Calculated properties

r2SCAN with independent particles and HSE06's gap run on NaBaAs (P-62m) finished: photovoltaic efficiency limit for an absorber thickness of 100 nm = 18.3 %